{"compound": "tetragonal cesium sodium sulfide (CsNaS)", "space_group": "P4/nmm", "method": "DFT (PBE)", "unit cell volume [Å³]": 186.8, "number of atoms in the cell": 6, "volume per atom [Å³]": 31.13}
{"compound": "monoclinic barium silver carbide (Ba₂AgC)", "space_group": "C2/m", "method": "r2SCAN meta-GGA", "cell volume [Å³]": 1546, "number of atoms in the cell": 48}